Simulation summary

Formula; Space group; System; Method; (S²σ/τ)_max at T = 600 K [×10¹⁰ W/(m K² s)]; (S²σ/τ)_max at T = 900 K [×10¹⁰ W/(m K² s)]
ThSrBr₆; Pmma, No. 51; CB electrons; HSE06 + SOC; 3.8; 3.8